Computed values

Q: What does DFT (r2SCAN) give for Ti3Ru4In (space group R-3m)?
A: The minimum titanium–ruthenium bond distance d$_{min}$ is 2.55 angstrom and the minimum ruthenium–indium bond distance d$_{min}$ is 2.73 angstrom.